{"compound": "tetragonal LaZnAl", "space_group": "P4/nmm", "method": "HISS", "unit cell volume [Å³]": 144.3, "number of atoms in the cell": 6}
{"compound": "orthorhombic Al₅N₂P₃", "space_group": "Imm2", "method": "WC", "unit cell volume (Z = 2) [Å³]": 318.6}
{"compound": "monoclinic Mg₂CdSc₆In₃", "space_group": "C2/m", "method": "HSE", "unit cell volume [Å³]": 538.0, "number of atoms in the cell": 24}
{"compound": "ε-hafnium(II) hydride", "space_group": "I4/mmm", "method": "OFR2", "unit cell volume [Å³]": 50.69, "number of formula units Z": 2}
{"compound": "monoclinic C₉H₁₃NO₆", "space_group": "P2₁", "method": "r2SCAN+rVV10", "unit cell volume [Å³]": 500.0, "number of atoms in the cell": 58}
{"compound": "hexagonal Lu₂Mn₁₂P₇", "space_group": "P6̄", "method": "r²SCAN", "unit cell volume (21 atoms) [Å³]": 288.5}
{"compound": "trigonal In₃Ga₃N₂As₄", "space_group": "P3m1", "method": "LDA", "unit cell volume [Å³]": 244.7, "number of formula units Z": 1}
{"compound": "Rb5CuO2Te", "space_group": "P4/mmm", "method": "BEEF-vdW", "unit cell volume (9 atoms) [Å³]": 315.9, "volume per atom [Å³]": 35.10}
{"compound": "monoclinic Te₄Sb₃AsBr₄", "space_group": "Cm", "method": "SCAN+rVV10", "unit cell volume (24 atoms) [Å³]": 784.7}
{"compound": "rhombohedral Ir₃RuO₈", "space_group": "R3̄", "method": "GGA-PBEsol", "unit cell volume (hexagonal axes, 36 atoms) [Å³]": 343.5, "volume per atom [Å³]": 9.543}
{"compound": "Ga7AlP3As5", "space_group": "Cm", "method": "PET-OMAD-S (machine-learned potential)", "unit cell volume [Å³]": 695.2, "number of formula units Z": 2}
{"compound": "rhombohedral Na₂SiB₃", "space_group": "R3̄m", "method": "r2SCAN+rVV10", "unit cell volume (hexagonal axes) [Å³]": 526.3, "number of atoms in the cell": 36}
{"compound": "trigonal Rb₃ScV₂O₈", "space_group": "P3̄m1", "method": "r²SCAN", "unit cell volume [Å³]": 230.2, "number of formula units Z": 1, "volume per atom [Å³]": 16.44}
{"compound": "GaSiSe3", "space_group": "R-3", "method": "rev-vdW-DF2", "unit cell volume (hexagonal axes) [Å³]": 694.2, "number of atoms in the cell": 30}
{"compound": "alpha-PbO", "space_group": "P4/nmm", "method": "rVV10", "unit cell volume (4 atoms) [Å³]": 83.12}
{"compound": "orthorhombic V₂CrSi", "space_group": "Ama2", "method": "r²SCAN", "unit cell volume (Z = 4) [Å³]": 195.2}
{"compound": "Ti3Ag", "space_group": "Pm-3m", "method": "GGA-PBE", "unit cell volume (4 atoms) [Å³]": 68.80}
{"compound": "monoclinic W₄Re", "space_group": "C2/m", "method": "PET-MAD-S 1.6 (machine-learned potential)", "unit cell volume [Å³]": 156.8, "number of formula units Z": 2, "volume per atom [Å³]": 15.68}
{"compound": "orthorhombic CdBeSe₂", "space_group": "Pna2₁", "method": "r2SCANh", "unit cell volume [Å³]": 354.1, "number of formula units Z": 4}
{"compound": "tetragonal LaPdAuIn₂", "space_group": "P4/nmm", "method": "GGA-PBE", "unit cell volume [Å³]": 242.2, "number of atoms in the cell": 10, "volume per atom [Å³]": 24.22}
{"compound": "InTe", "space_group": "Fm-3m", "method": "GGA-PBEsol", "unit cell volume [Å³]": 233.9, "number of atoms in the cell": 8}
{"compound": "monoclinic MnFe₂", "space_group": "C2/m", "method": "PET-OMat-S (machine-learned potential)", "remark": "doubtful", "unit cell volume (Z = 2) [Å³]": 66.00, "volume per atom [Å³]": 11.00}
{"compound": "rhombohedral CdZnTe₂", "space_group": "R3m", "method": "Stillinger-Weber (force field)", "unit cell volume (hexagonal axes) [Å³]": 372.2, "number of formula units Z": 3, "volume per atom [Å³]": 31.02}
{"compound": "tetragonal ordered Cs₀.₅K₀.₅MgBi", "space_group": "P4/nmm", "method": "HSEsol", "unit cell volume (12 atoms) [Å³]": 419.6}